{"compound": "Sn5S7", "space_group": "P-3m1, trigonal", "method": "LDA", "volume of the unit cell [Å³]": 264.3, "number of atoms in the cell": 12}